We ran DFT (r2SCAN) on YZr2In (P4/mmm) and found that its optical dielectric constant (real part, 633 nm) is -9.4 and its ε_2 at 633 nm is 24.

We ran r2SCAN+rVV10 on In2 Sc1 Te4 Tm1 (P2/m) and found that its optical dielectric constant (real part, 633 nm) is 18 and its ε_2 at 633 nm is 4.8.

We ran DFT (r2SCAN) on B1 Sn1 Zr3 (Cmcm) and found that its optical dielectric constant (real part, 633 nm) is 5.0 and its ε_2 at 633 nm is 17.

We ran DFT (r2SCAN) on C2 Ge1 S1 Ta4 (P-6m2) and found that its optical dielectric constant (real part, 633 nm) is -8.8 and its ε_2 at 633 nm is 22.

When IrCuGa2 (Cmme) is calculated with DFT (r2SCAN), the optical dielectric constant (real part, 633 nm) is 13 and the ε_2 at 633 nm is 25.

When Y2RhSi3 (P63/mmc) is calculated with DFT (r2SCAN), the optical dielectric constant (real part, 633 nm) is 2.6 and the ε_2 at 633 nm is 22.

When Ac1 Ni1 Zn2 (Cmcm) is calculated with DFT (r2SCAN), the optical dielectric constant (real part, 633 nm) is -4.9 and the ε_2 at 633 nm is 21.

We ran DFT (r2SCAN) on Sr2Cu2Sn3 (Cmcm) and found that its optical dielectric constant (real part, 633 nm) is 6.4 and its ε_2 at 633 nm is 21.

We ran DFT (r2SCAN) on Al8 La1 Pd4 (I4/mmm) and found that its optical dielectric constant (real part, 633 nm) is -2.9 and its ε_2 at 633 nm is 20.

We ran r2SCAN+U on Am1 O6 Ra2 W1 (Fm-3m) and found that its optical dielectric constant (real part, 633 nm) is 1.3 and its ε_2 at 633 nm is 0.01.

When Ir3 Ni1 Ru2 (C2/m) is calculated with DFT (r2SCAN), the optical dielectric constant (real part, 633 nm) is -29 and the ε_2 at 633 nm is 41.

We ran DFT (r2SCAN) on Al1 Mg1 Pt2 (Fm-3m) and found that its optical dielectric constant (real part, 633 nm) is -7.4 and its ε_2 at 633 nm is 8.8.